Calculated properties

At the r2SCAN+DMFT at 600 K, paramagnetic level, Ti2Si2O7 in C2/m (double counting: following, bands: r2scan, kelvin: 600) shows a theoretical energy gap of the paramagnetic state from dynamical mean-field theory of 2.1 eV, a maximum persistent local magnetic moment along one axis in the paramagnetic state (DMFT) of 0.98 Bohr magnetons and a largest instantaneous local magnetic moment along one axis from DMFT of 1.28 Bohr magnetons.